formula, symmetry, method, result
LaAuAl6, "P4/mmm, tetragonal", DFT (r2SCAN), volume of the unit cell (8 atoms) 160.7 Å³; volume per atom 20.09 Å³
K2AgAuTe2, "P-6m2, hexagonal", WC, volume of the unit cell (6 atoms) 186.7 Å³; volume per atom 31.12 Å³
Ca4Ir4Ru3Au, P2/m, PET-OMat-S (machine-learned potential), cell volume 221.3 Å³; number of atoms in the cell 12
Ru2PtNiSi4, Pm, DFT (r2SCAN), volume of the unit cell (Z = 1) 108.0 Å³